First-principles data

Formula & Symmetry & Method & Result \\
\hline
Ba6Ge2ON & No. 14 & r2SCAN+rVV10 & mean atoms-in-molecules (AIM) charge on Ba 1.20 e; mean atoms-in-molecules (AIM) charge on Ge -1.92 e; mean atoms-in-molecules (AIM) charge on O -1.49 e; mean atoms-in-molecules (AIM) charge on N -1.87 e \\
Ba-Au-Ga compound Ba2Au3Ga6 & No. 189 & r²SCAN & barium 5d density of states at the Fermi energy per eV per barium atom 0.51; gold 5d density of states at the Fermi energy per eV per gold atom 0.097; gallium 4s density of states at the Fermi energy per eV per gallium atom 0.052; gallium 4p density of states at the Fermi energy per eV per gallium atom 0.53 \\
Sc-Ni-Ga compound Sc2NiGa & No. 225 & r²SCAN & Sc–Ga nearest-neighbor distance 2.82 Å; Sc–Ni nearest-neighbor distance 2.82 Å \\
yttrium magnesium chromium sulfide (YMg2Cr3S8) & No. 166 & HSE06 & calculated electronic band gap 2.5 eV \\